Computed values

- Tm2Mn3Rh9As7 [P-6]: DFT-PBE unit cell volume (21 atoms) 334.3 Å³